First-principles data

r²SCAN predicts that trigonal Zr2NiAu3Al2 in No. 156 has an energy above the ground-state hull of 52 meV atom⁻¹, a cohesive energy of the solid of 4.80 eV/atom, a total density of states (TDOS) at E_F of 0.44 per eV per atom, a bare Sommerfeld coefficient of 8.24 mJ/(mol K²), a density of 10.52 g/cc and a formation energy with SOC of -0.649 eV/atom. r²SCAN predicts that rhombohedral SrRh6Se8 in No. 148 has an energy above the ground-state hull of 103 meV atom⁻¹, a cohesive energy of the solid of 4.26 eV/atom, a total density of states (TDOS) at E_F of 0.45 per eV per atom, a bare Sommerfeld coefficient of 15.9 mJ/(mol K²) and a density of 7.25 g/cc. r²SCAN gives hexagonal ZrAuGa in No. 187 an energy above the ground-state hull of 0.0 meV atom⁻¹, a cohesive energy of the solid of 4.66 eV/atom, a total density of states (TDOS) at E_F of 0.30 per eV per atom, a bare Sommerfeld coefficient of 2.13 mJ/(mol K²), a density of 10.7 g/cc and a formation energy with SOC of -0.713 eV/atom. PBEsol+DMFT predicts that trigonal MoPtSe2Te2 in No. 164 has a Sommerfeld parameter γ of 3.144 mJ/(mol K²). r²SCAN predicts that orthorhombic Y3Sc4Ga4 in No. 71 has an energy above the ground-state hull of 99 meV atom⁻¹, a cohesive energy of the solid of 4.13 eV/atom, a total density of states (TDOS) at E_F of 0.48 per eV per atom, a bare Sommerfeld coefficient of 12.4 mJ/(mol K²) and a density of 4.69 g/cc. r2SCAN+rVV10, harmonic gives cubic SrPtGe in No. 198 a maximum phonon frequency (dispersion-corrected r2SCAN) of 258 cm^-1, a vibrational contribution to the entropy at 298 K (r²SCAN with dispersion) of 123.0 J/(mol K), a wavenumber of the largest-magnitude imaginary phonon at the r2SCAN level including dispersion interactions (negative by convention, 0 if none) of 0 cm^-1, a one-dimensional root-mean-square displacement of platinum at 0 K from dispersion-corrected r2SCAN of 0.03421 Å, a mean force constant of Pt (r2SCAN) of 170 N/m and a single-axis r.m.s. atomic displacement √⟨u²⟩ of Pt at T = 298 K (r2SCAN meta-GGA) of 0.097 Å. r²SCAN predicts that tetragonal Ba2AgGa3Al4 in No. 115 has an energy above the ground-state hull of 30 meV atom⁻¹, a cohesive energy of the solid of 3.36 eV/atom, a total density of states (TDOS) at E_F of 0.35 per eV per atom, a bare Sommerfeld coefficient of 8.2 mJ/(mol K²) and a density of 5.09 g/cc. r2SCAN, harmonic, at constant volume predicts that orthorhombic ordered W0.5Mo0.5 in No. 65 has a constant-volume heat capacity at 298 K (r2SCAN, harmonic approximation) of 23.3 J/(mol K). r²SCAN predicts that monoclinic TiPd8Sn2 in No. 12 has an energy above the ground-state hull of 70 meV atom⁻¹, a cohesive energy of the solid of 4.50 eV/atom, a total density of states (TDOS) at E_F of 0.46 per eV per atom, a bare Sommerfeld coefficient of 12.0 mJ/(mol K²), a density of 10.75 g/cc and a formation energy with SOC of -0.492 eV/atom. PBEsol+DMFT gives trigonal SbAuNiSn in No. 156 a Sommerfeld parameter γ of 4.316 mJ/(mol K²). r²SCAN gives orthorhombic Sc6Cu2Ag in No. 71 an energy above the ground-state hull of 42 meV atom⁻¹, a cohesive energy of the solid of 4.03 eV/atom, a total density of states (TDOS) at E_F of 1.00 per eV per atom, a bare Sommerfeld coefficient of 21.33 mJ/(mol K²) and a density of 4.55 g/cc. PBEsol+DMFT gives BaNiPb3 in I4mm a Sommerfeld parameter γ of 4.920 mJ/(mol K²). a learned potential, harmonic, at constant volume, without any electrons' part, on a structure that the potential relaxed and DFT didn't gives monoclinic Lu2MoO6 in No. 15 a harmonic vibrational heat capacity at T = 298 K using a machine-learning force field (MLFF) of 170.1 J/(mol K). r2SCAN+rVV10 gives rock salt SrTe a C_v(50 K) of 27.0 J/(mol K), a C_v(100 K) of 42.0 J/(mol K), a C_v(200 K) of 47.6 J/(mol K), a C_v(298 K) of 48.8 J/(mol K), a C_v(600 K) of 49.6 J/(mol K) and a C_v(1000 K) of 49.8 J/(mol K). r2SCAN+rVV10, harmonic predicts that rhombohedral SnSbSe3 in No. 160 has a zero-point energy (ZPE) calculated with r2SCAN of 19.8 meV atom⁻¹ and a lattice vibrational entropy (r2SCAN, T = 298 K) of 222.5 J/(mol K). r²SCAN gives orthorhombic CeCm3N4 in No. 65 an energy above the ground-state hull of 4 meV atom⁻¹, a cohesive energy of the solid of 5.91 eV/atom, a total density of states (TDOS) at E_F of 0.46 per eV per atom, a bare Sommerfeld coefficient of 1.30 ×10⁻⁴ k_B/K per atom, a density of 12.14 g/cc and a total moment μ_tot of 0.00 μB per formula unit.